| crystal | space group | functional | ΔE_f [eV atom⁻¹] |
|---|---|---|---|
| Co6Cu | C2/m, #12 | MACE-MPA-0 (machine-learned potential) | 0.1 |
| La3Ru2Ge3 | C2/m | r2SCAN+SOC | -0.7 |
| LaPtAgSn2 | P4/nmm, #129 | DFT-r2SCAN | -0.8 |
| AlSnS2 | R-3m, #166 | DFT-r2SCAN | -0.9 |